Calculated properties

[r²SCAN+rVV10] a-Hf₀.₇Y₀.₃O₁.₈₅ (remark: a learned potential made the glass): harmonic heat capacity at 100 K = 0.130 kJ/(kg K), harmonic heat capacity at 150 K = 0.193 kJ/(kg K), harmonic heat capacity at 200 K = 0.241 kJ/(kg K), harmonic heat capacity at 250 K = 0.277 kJ/(kg K), harmonic heat capacity at 300 K = 0.303 kJ/(kg K), harmonic heat capacity at 400 K = 0.335 kJ/(kg K)
[r²SCAN+rVV10] a-Ag₁₇Se₈₃ (remark: a learned potential made the glass): harmonic heat capacity at 500 K = 0.293 kJ/(kg K), harmonic heat capacity at 600 K = 0.295 kJ/(kg K)
[r²SCAN+rVV10] amorphous Si95Zr5 oxynitride with 40% N (remark: a learned potential made the glass; the cells have voids): harmonic heat capacity at 500 K = 0.916 kJ/(kg K), harmonic heat capacity at 600 K = 0.980 kJ/(kg K)
[r²SCAN+rVV10] a-AlSiBOxNy (Al:Si:B = 74:18:8, O:N = 66:34) (remark: a learned potential made the glass): harmonic heat capacity at 500 K = 1.02 kJ/(kg K), harmonic heat capacity at 600 K = 1.08 kJ/(kg K)